DFT results

Task: estimate the Meep, on r²SCAN result for Sc6FeCu5 (Immm) (gap: HSE06, wavelength: 193, period: 100, width: 30, height: 150).
Answer: WGP ER (λ = 193 nm) 19.1 dB and wire-grid transmittance T at λ = 193 nm 30 %

Q: What does Meep, on r²SCAN with the gap of HSE06 give for Co2V2O7 (P21/c)?
A: The WGP ER (λ = 193 nm) is 38.2 dB and the wire-grid transmittance T at λ = 193 nm is 25 %.

Task: estimate the Meep, on r²SCAN with the gap of HSE06 result for NaSrCaGeN3 (C2/m).
Answer: WGP ER (λ = 193 nm) 41.5 dB and wire-grid transmittance T at λ = 193 nm 28 %